First-principles data

Task: estimate the PBEsol+DMFT at 600 K with a fixed double counting result for B$_{6}$Ni$_{20}$V$_{3}$ (Fm$\bar{3}$m) (double counting: fixed, bands: pbesol, kelvin: 600).
Answer: magnetic ions' share of the states at the poorer edge of the gap by DMFT, taken as 0 if there is no gap or a wide band sets it 0.00 %

Q: What does r2SCAN shifted to the HSE06 gap give for LiO$_{8}$Pa$_{2}$Ta (Cmmm)?
A: The onset of direct absorption at 1 per μm is 4.75 eV, the calculated onset above band gap is 0.26 eV, the onset of direct absorption at 10 per μm is 5.14 eV, the direct absorption at 589 nm is 0.00 per μm and the efficiency of an ideal solar cell 0.5 μm thick by direct absorption is 0.0 %.

Task: estimate the r2SCAN+rVV10 result for Na2La2Th5 (P-3m1).
Answer: bulk modulus 31 GPa

Q: What does DFT (PBEsol) give for B$_{6}$MgSc$_{2}$ (P6/mmm)?
A: The volume is 9.7 Å³/atom.